Simulation summary

Formula  Symmetry  System  Theory  Remark  Result
Ni₄GeSi  No. 62  -  r2SCAN meta-GGA  -  DOS at the Fermi level 0.22 per eV per atom
CsSmSiS₄  No. 19  V_Si defect  r²SCAN+rVV10 with HSE06 band edges  4f levels left out  trap level Et − Ev (2+/0) 1.16 eV; trap depth Ec − Et (2+/0) 2.66 eV; trap level Et − Ev (0/2-) 2.24 eV; trap depth Ec − Et (0/2-) 1.58 eV; trap level Et − Ev (2-/4-) 3.30 eV; trap depth Ec − Et (2-/4-) 0.52 eV
Ta4ZnC3  P63/mmc  -  r2SCAN meta-GGA  -  density of states at the Fermi energy including spin-orbit interaction 0.09 per eV per atom; cohesive energy with SOC 7.40 eV atom⁻¹
galenobismutite (PbBi₂S₄)  -  -  HSE06 hybrid DFT  it relaxed far from the starting structure  rigidity modulus μ of the isotropic aggregate 18.2 GPa; E (polycrystalline average) 45.0 GPa; orientation-averaged Poisson's ratio 0.239; C11 35.5 GPa; C12 14.5 GPa; C13 1.2 GPa
Sc₃Sr deposited on HfO₂  -  -  r2SCAN meta-GGA  a learned potential made the glass  vacuum work function of the separated metal slab 2.846 eV; unrelaxed work of separation 3.546 J/m2
titanium chromium antimonide Ti₄CrSb₂  No. 140  -  r2SCAN meta-GGA  -  volume magnetization μ0M 0.024 T; electron spin polarisation at εF 2 %
cobalt lithium zinc germanide Co₈Li₃ZnGe₄  No. 139  -  LDA (VWN)  -  density of electronic states g(E) within roughly 0.4 eV on either side of the Fermi level 0.675 states/eV per atom
Ti₃Mo₂Al intermetallic  No. 123  -  DFT-LDA  -  mean atomic volume 15 Å³ per atom
MgZrIn₂ intermetallic  No. 123  -  r2SCAN meta-GGA  -  per-atom electron population of the occupied Zr(4d) states 3.5; occupied Zr 4d band centre relative to EF -1.90 eV; per-atom electron population of the occupied In(5s) states 1.2; occupied In 5s band centre relative to EF -6.26 eV; per-atom electron population of the occupied In(5p) states 2.5; occupied In 5p band centre relative to EF -3.19 eV
Ba3Zn2As4  C2/m  -  r²SCAN with spin–orbit coupling  The undoped crystal's own electrons and holes change the coefficient by 10 μV/K or more up to 10²⁰ per cm³ at 300 K, up to 10²⁰ at 600 K and up to 10²⁰ at 900 K, and the second set's often at heavier doping and lower temperature too. Those values, of which some even have their sign reversed, hang on the overlap, and on giving electrons and holes the same relaxation time. r2SCAN can close a real gap. HSE06 gives these bands no gap  zero-doping Seebeck coefficient at 300 K in the third most conductive principal direction 17 μV K⁻¹; zero-doping Seebeck coefficient at 600 K in the third most conductive principal direction 39 μV K⁻¹; zero-doping Seebeck coefficient at 900 K in the third most conductive principal direction 80 μV K⁻¹
MnPtCuGa  F-43m  -  r2SCAN meta-GGA  -  L* value 73; a* coordinate in CIELAB color space -1; CIELAB b* 11; CIELAB chroma C* 11
CAsOF₇  No. 8  -  a learned potential, harmonic, on a structure that the potential relaxed and DFT didn't  -  wavenumber of the lowest-lying q = 0 optical phonon computed with an ML potential (negative for an unstable mode) 54 cm^-1; highest Γ-point phonon frequency without LO-TO splitting (machine-learning potential) 1810 cm^-1; lowest phonon frequency at cell-doubling wavevectors from a machine-learning potential (negative if imaginary) 14 cm^-1; maximum phonon frequency (machine-learning potential) 1853 cm^-1
PdSb2O6  P42/mnm  at 300 K  r2SCAN meta-GGA  -  upper cut-off frequency enclosing 50% of the integrated spectral thermal conductivity κ(ω) 88 cm^-1; upper cut-off frequency enclosing 90% of the integrated spectral thermal conductivity κ(ω) 189 cm^-1
Ba6In4AsP7  P1  -  DFT (PBEsol)  -  compression modulus 44 GPa
vanadium germanide VGe₂  No. 139  -  vdW-DF3-opt1  -  θD from the mean sound velocity 512.0 K
La₆PdCu intermetallic  No. 139  -  r2SCAN meta-GGA  -  DOS at the Fermi level 1.04 per eV per atom